Ag₂GeTe₄ in I4̄2m; r2SCAN+rVV10; absorption of a small sphere in water (400 to 700 nm) 19 μm²/μm³; absorption of a small sphere in water (700 to 1350 nm) 14 μm²/μm³
La₂Ir₄ZnSi₃ in P4̄m2; r2SCAN meta-GGA; absorption of a small sphere in water (400 to 700 nm) 14 μm²/μm³; absorption of a small sphere in water (700 to 1350 nm) 4.9 μm²/μm³
Hf₂Pd₉Zn in P4/mmm; r2SCAN meta-GGA; absorption of a small sphere in water (400 to 700 nm) 8.9 μm²/μm³; absorption of a small sphere in water (700 to 1350 nm) 3.8 μm²/μm³
Lu₂Rh₃Cd in P3̄m1; r2SCAN meta-GGA; absorption of a small sphere in water (400 to 700 nm) 21 μm²/μm³; absorption of a small sphere in water (700 to 1350 nm) 4.5 μm²/μm³
Pd₉Al₂Bi in P4/mmm; r2SCAN meta-GGA; absorption of a small sphere in water (400 to 700 nm) 12 μm²/μm³; absorption of a small sphere in water (700 to 1350 nm) 3.3 μm²/μm³
TiNb₃Ga₂C₂ in P3m1; r2SCAN meta-GGA; absorption of a small sphere in water (400 to 700 nm) 11 μm²/μm³; absorption of a small sphere in water (700 to 1350 nm) 5.2 μm²/μm³
LaNiRuSi₂ in I4̄m2; r2SCAN meta-GGA; absorption of a small sphere in water (400 to 700 nm) 17 μm²/μm³; absorption of a small sphere in water (700 to 1350 nm) 7.4 μm²/μm³
CoPt₄Be in P4/mmm; r2SCAN meta-GGA; absorption of a small sphere in water (400 to 700 nm) 14 μm²/μm³; absorption of a small sphere in water (700 to 1350 nm) 3.3 μm²/μm³
Pa₂Pt₄BeSi₃ in P4̄m2; r2SCAN meta-GGA; absorption of a small sphere in water (400 to 700 nm) 18 μm²/μm³; absorption of a small sphere in water (700 to 1350 nm) 4.4 μm²/μm³
Sc₂Pd₄GaSn in R3̄m; r2SCAN meta-GGA; absorption of a small sphere in water (400 to 700 nm) 21 μm²/μm³; absorption of a small sphere in water (700 to 1350 nm) 6.2 μm²/μm³
YMg2Au4Zn in R-3m; r2SCAN meta-GGA; absorption of a small sphere in water (400 to 700 nm) 15 μm²/μm³; absorption of a small sphere in water (700 to 1350 nm) 3.6 μm²/μm³
Ba5La3Te8 in R-3m; r2SCAN+rVV10; absorption of a small sphere in water (400 to 700 nm) 3.2 μm²/μm³; absorption of a small sphere in water (700 to 1350 nm) 19 μm²/μm³
HfZrNi₆ in P6₃/mmc; r2SCAN meta-GGA; absorption of a small sphere in water (400 to 700 nm) 7.9 μm²/μm³; absorption of a small sphere in water (700 to 1350 nm) 2.0 μm²/μm³
Sc₃Te in P4/mmm; r2SCAN meta-GGA; absorption of a small sphere in water (400 to 700 nm) 15 μm²/μm³; absorption of a small sphere in water (700 to 1350 nm) 8.6 μm²/μm³
YHfPd₄Al₂ in P6̄m2; r2SCAN meta-GGA; absorption of a small sphere in water (400 to 700 nm) 21 μm²/μm³; absorption of a small sphere in water (700 to 1350 nm) 6.0 μm²/μm³
Mg₂ZrNi in P4mm; r2SCAN meta-GGA; absorption of a small sphere in water (400 to 700 nm) 14 μm²/μm³; absorption of a small sphere in water (700 to 1350 nm) 6.6 μm²/μm³